Computed values

When the (100) surface of V2WSi2 (space group P4/mbm) (9.7 Å film) is calculated with DFT (LDA), the density of states within about 0.2 eV of the Fermi energy is 0.770 states/eV per atom.
We ran DFT (r2SCAN) on the (110) facet of Ba5Ru2O11 (space group C2/c) (Ba (out of Ba3Ru2) termination above O, a half layer of O, 2 O, Ba2Ru2 (out of Ba3Ru2) and 2 O) and found that its m_loc of the uppermost Ru sites is 1.36 μ_B.